Calculations on MnY6Te2 (space group No. 189) with r2SCAN+rVV10 (remark: metallic, and in good metals electrons carry most of the heat) yield a K/μ of 1.68, a longitudinal sound velocity of 4.26 km s⁻¹, a speed of sound (transverse waves) of 2.45 km s⁻¹, a mean acoustic wave velocity of 2.72 km s⁻¹, a characteristic Debye temperature Θ of 269 K and a lower limit of lattice thermal conductivity of 0.56 W/m-K. With DFT (r2SCAN), we obtain for Co7Pt3 (space group C2/m) (remark: metallic, and in good metals electrons carry most of the heat) a K/μ of 2.25, a longitudinal sound velocity of 5.04 km s⁻¹, a speed of sound (transverse waves) of 2.66 km s⁻¹, a mean acoustic wave velocity of 2.98 km s⁻¹, a characteristic Debye temperature Θ of 383 K and a lower limit of lattice thermal conductivity of 1.1 W/m-K. Calculations on Ti3NiIr2Ga2Al (space group Amm2) with DFT (r2SCAN) (remark: metallic, and in good metals electrons carry most of the heat) yield a K/μ of 1.95, a longitudinal sound velocity of 5.75 km s⁻¹, a speed of sound (transverse waves) of 3.17 km s⁻¹, a mean acoustic wave velocity of 3.54 km s⁻¹, a characteristic Debye temperature Θ of 431 K and a lower limit of lattice thermal conductivity of 1.1 W/m-K. Calculations on Al2MgSc (space group No. 123) with DFT (r2SCAN) (remark: metallic, and in good metals electrons carry most of the heat) yield a K/μ of 1.14, a longitudinal sound velocity of 7.71 km s⁻¹, a speed of sound (transverse waves) of 4.90 km s⁻¹, a mean acoustic wave velocity of 5.39 km s⁻¹, a characteristic Debye temperature Θ of 605 K and a lower limit of lattice thermal conductivity of 1.4 W/m-K. Calculations on HgV2P4O14 (space group No. 2) with r2SCAN+U yield a K/μ of 1.79, a longitudinal sound velocity of 5.39 km s⁻¹, a speed of sound (transverse waves) of 3.05 km s⁻¹, a mean acoustic wave velocity of 3.40 km s⁻¹, a characteristic Debye temperature Θ of 437 K and a lower limit of lattice thermal conductivity of 1.2 W/m-K. Calculations on CuPd9Hf2 (space group No. 123) with DFT (r2SCAN) (remark: metallic, and in good metals electrons carry most of the heat) yield a K/μ of 2.68, a longitudinal sound velocity of 4.68 km s⁻¹, a speed of sound (transverse waves) of 2.33 km s⁻¹, a mean acoustic wave velocity of 2.62 km s⁻¹, a characteristic Debye temperature Θ of 314 K and a lower limit of lattice thermal conductivity of 0.84 W/m-K. Calculations on CoFeYB2 (space group No. 119) with DFT (r2SCAN) (remark: metallic, and in good metals electrons carry most of the heat) yield a K/μ of 1.46, a longitudinal sound velocity of 6.75 km s⁻¹, a speed of sound (transverse waves) of 4.04 km s⁻¹, a mean acoustic wave velocity of 4.47 km s⁻¹, a characteristic Debye temperature Θ of 581 K and a lower limit of lattice thermal conductivity of 1.6 W/m-K. Calculations on PdMg6 (space group No. 63) with DFT (r2SCAN) (remark: metallic, and in good metals electrons carry most of the heat) yield a K/μ of 1.89, a longitudinal sound velocity of 5.48 km s⁻¹, a speed of sound (transverse waves) of 3.06 km s⁻¹, a mean acoustic wave velocity of 3.40 km s⁻¹, a characteristic Debye temperature Θ of 369 K and a lower limit of lattice thermal conductivity of 0.86 W/m-K.